Simulation summary

| crystal | space group | theory | unit cell volume [Å³] | number of formula units Z |
|---|---|---|---|---|
| pyrite-type SiAs2 | Pa-3 | BLYP | 247.7 | 4 |